tetragonal Na6RaO4 [P42/nmc] by r2SCAN -> electric field gradient (EFG) V_zz at radium nuclei 8.60 ×10²¹ V/m², electric field gradient asymmetry η at the radium nucleus 0.00, electric field gradient (EFG) V_zz at oxygen nuclei -2.94 ×10²¹ V/m², electric field gradient asymmetry η at the oxygen nucleus 0.50, modulus of the oxygen nuclear quadrupole coupling e²Qq/h 1.82 MHz, highest NQR transition frequency for O 0.522 MHz
orthorhombic ScTiCo2Sb2 [Pmn21] by r2SCAN -> electric field gradient (EFG) V_zz at scandium nuclei 0.26 ×10²¹ V/m², electric field gradient asymmetry η at the scandium nucleus 0.93, modulus of the scandium nuclear quadrupole coupling e²Qq/h 1.36 MHz, highest NQR transition frequency for Sc 0.265 MHz, electric field gradient (EFG) V_zz at titanium nuclei -0.32 ×10²¹ V/m², electric field gradient asymmetry η at the titanium nucleus 0.58
orthorhombic AcPd4Al [Cmmm] by r2SCAN -> electric field gradient (EFG) V_zz at actinium nuclei 20.1 ×10²¹ V/m², electric field gradient asymmetry η at the actinium nucleus 0.60, electric field gradient (EFG) V_zz at aluminum nuclei 2.86 ×10²¹ V/m², electric field gradient asymmetry η at the aluminum nucleus 0.78, modulus of the aluminum nuclear quadrupole coupling e²Qq/h 10.2 MHz, highest NQR transition frequency for Al 2.79 MHz
Fe2NiAl [Immm] by r2SCAN -> electric field gradient (EFG) V_zz at aluminum nuclei 0.84 ×10²¹ V/m², electric field gradient asymmetry η at the aluminum nucleus 0.29, modulus of the aluminum nuclear quadrupole coupling e²Qq/h 2.98 MHz, highest NQR transition frequency for Al 0.880 MHz
orthorhombic Ba2CaTe3 [Fddd] by r²SCAN+rVV10 -> electric field gradient (EFG) V_zz at calcium nuclei 0.27 ×10²¹ V/m², electric field gradient asymmetry η at the calcium nucleus 0.38, modulus of the calcium nuclear quadrupole coupling e²Qq/h 0.269 MHz, highest NQR transition frequency for Ca 0.057 MHz
monoclinic RbMgZnBr5 [C2/c] by r²SCAN+rVV10 -> electric field gradient (EFG) V_zz at rubidium nuclei 3.73 ×10²¹ V/m², electric field gradient asymmetry η at the rubidium nucleus 0.13, modulus of the rubidium nuclear quadrupole coupling e²Qq/h 12.0 MHz, highest NQR transition frequency for Rb 6.04 MHz, electric field gradient (EFG) V_zz at magnesium nuclei -1.47 ×10²¹ V/m², electric field gradient asymmetry η at the magnesium nucleus 0.62
RbGeI3 [Pna21] by r²SCAN+rVV10 -> electric field gradient (EFG) V_zz at rubidium nuclei 0.67 ×10²¹ V/m², electric field gradient asymmetry η at the rubidium nucleus 0.39, modulus of the rubidium nuclear quadrupole coupling e²Qq/h 2.18 MHz, highest NQR transition frequency for Rb 1.12 MHz, electric field gradient (EFG) V_zz at germanium nuclei -2.12 ×10²¹ V/m², electric field gradient asymmetry η at the germanium nucleus 0.69
ScAg7Zn5 [Imm2] by r2SCAN -> electric field gradient (EFG) V_zz at scandium nuclei -0.61 ×10²¹ V/m², electric field gradient asymmetry η at the scandium nucleus 0.54, modulus of the scandium nuclear quadrupole coupling e²Qq/h 3.25 MHz, highest NQR transition frequency for Sc 0.675 MHz
thiospinel Co2MnS4 by r2SCAN -> electric field gradient (EFG) V_zz at cobalt nuclei -1.83 ×10²¹ V/m², electric field gradient asymmetry η at the cobalt nucleus 0.00, modulus of the cobalt nuclear quadrupole coupling e²Qq/h 18.6 MHz, highest NQR transition frequency for Co 3.98 MHz, electric field gradient (EFG) V_zz at manganese nuclei 0.00 ×10²¹ V/m², electric field gradient (EFG) V_zz at sulfur nuclei -0.86 ×10²¹ V/m²
YScO2S [P4mm] by r2SCAN -> electric field gradient (EFG) V_zz at oxygen nuclei 0.84 ×10²¹ V/m², electric field gradient asymmetry η at the oxygen nucleus 0.46, modulus of the oxygen nuclear quadrupole coupling e²Qq/h 0.522 MHz, highest NQR transition frequency for O 0.151 MHz, electric field gradient (EFG) V_zz at sulfur nuclei -0.64 ×10²¹ V/m², electric field gradient asymmetry η at the sulfur nucleus 0.00
orthorhombic Li2HgAlF8 [Cmmm] by r2SCAN -> electric field gradient (EFG) V_zz at lithium nuclei -0.027 ×10²¹ V/m², modulus of the lithium nuclear quadrupole coupling e²Qq/h 0.026 MHz, highest NQR transition frequency for Li 0.014 MHz, electric field gradient (EFG) V_zz at aluminum nuclei -1.91 ×10²¹ V/m², electric field gradient asymmetry η at the aluminum nucleus 0.29
Li4RhPdTl2 [P-4m2] by r2SCAN -> electric field gradient (EFG) V_zz at thallium nuclei -9.79 ×10²¹ V/m², electric field gradient asymmetry η at the thallium nucleus 0.94
monoclinic CH4LiO3P [P21/c] by r²SCAN+rVV10 -> electric field gradient (EFG) V_zz at phosphorus nuclei 3.94 ×10²¹ V/m², electric field gradient asymmetry η at the phosphorus nucleus 0.60
tetragonal Sr2Au3InAl4 [P-4m2] by r2SCAN -> electric field gradient (EFG) V_zz at strontium nuclei 2.91 ×10²¹ V/m², electric field gradient asymmetry η at the strontium nucleus 0.30, modulus of the strontium nuclear quadrupole coupling e²Qq/h 21.5 MHz, highest NQR transition frequency for Sr 3.56 MHz, electric field gradient (EFG) V_zz at indium nuclei -12.0 ×10²¹ V/m², electric field gradient asymmetry η at the indium nucleus 0.00
orthorhombic AgAu5Al4 [Immm] by r2SCAN -> electric field gradient (EFG) V_zz at silver nuclei 1.00 ×10²¹ V/m²
YAg2SbSe4 [P2/m] by r2SCAN -> electric field gradient (EFG) V_zz at yttrium nuclei 1.73 ×10²¹ V/m², electric field gradient asymmetry η at the yttrium nucleus 0.33, electric field gradient (EFG) V_zz at antimony nuclei -1.71 ×10²¹ V/m², electric field gradient asymmetry η at the antimony nucleus 0.68, modulus of the antimony nuclear quadrupole coupling e²Qq/h 22.5 MHz, highest NQR transition frequency for Sb 6.26 MHz